DFT results

BEEF-vdW predicts that H4NI (P4/nmm, #129) (remark: without LO-TO splitting) has an ω_max(Γ) of 3201 1/cm.
SevenNet-0+D3(BJ) (machine-learned potential) gives ZnTiF6 (zinc fluorotitanate) (Fm-3m, #225) (remark: without LO-TO splitting) an ω_max(Γ) of 639 1/cm.
r2SCAN+rVV10 gives BaAu2GeSeS3 (P1, #1) (remark: without LO-TO splitting) an ω_max(Γ) of 371 1/cm.
DFT (r2SCAN) gives Cr2VSe4 (C2/m, #12) (remark: without LO-TO splitting) an ω_max(Γ) of 285 1/cm.
PET-OMat-S (machine-learned potential) gives CsNa2P (Pmmn, #59) (remark: without LO-TO splitting) an ω_max(Γ) of 215 1/cm.
DFT (r2SCAN) gives SrCu2O2 (I4_1/amd, #141) (remark: without LO-TO splitting) an ω_max(Γ) of 609 1/cm.
DFT (r2SCAN) gives Mo2IrSi3 (P4/mmm, #123) (remark: without LO-TO splitting) an ω_max(Γ) of 369 1/cm.
rev-vdW-DF2 predicts that B1 zirconium(IV) carbide (remark: without LO-TO splitting) has an ω_max(Γ) of 430 1/cm. Experiment gives it a zone-centre TO phonon of 13 THz, or 434 cm⁻¹ (zone-centre optical mode, TO and LO not distinguished).
DFT (PBEsol) gives Pd6CuAu2Zn3 (Cmmm, #65) (under 5 GPa) (remark: without LO-TO splitting) an ω_max(Γ) of 239 1/cm.
PET-OMat-S (machine-learned potential) predicts that Sc6Cu4AlIn (I4/mmm, #139) (remark: without LO-TO splitting) has an ω_max(Γ) of 265 1/cm.
DFT (r2SCAN) predicts that NiCuSb2 (P-3m1, #164) (remark: without LO-TO splitting) has an ω_max(Γ) of 226 1/cm.
SevenNet-l3i5+D3(BJ) (machine-learned potential) predicts that CsH2I (Pmmn, #59) (remark: without LO-TO splitting) has an ω_max(Γ) of 4340 1/cm.
PET-OMAD-S (machine-learned potential) predicts that RbAlAsH (P6_3mc, #186) (remark: without LO-TO splitting) has an ω_max(Γ) of 1634 1/cm.
DFT (r2SCAN) predicts that MgYSn2 (P4/mmm) (remark: without LO-TO splitting) has an ω_max(Γ) of 208 1/cm.
DFT (r2SCAN) gives Cs2Sn(IO3)6 (R-3, #148) (remark: without LO-TO splitting) an ω_max(Γ) of 832 1/cm.
DFT (r2SCAN) predicts that Cu2CdSiSe3S (Cm) (remark: without LO-TO splitting) has an ω_max(Γ) of 461 1/cm.